Calculated properties

compound, symmetry, method, mean Bader atomic volume of potassium [Å3], mean Bader atomic volume of magnesium [Å3], mean Bader atomic volume of zinc [Å3], mean Bader atomic volume of fluorine [Å3]
K2MgZn3F12, R-3m, r²SCAN, 23.2, 4.4, 7.5, 15.2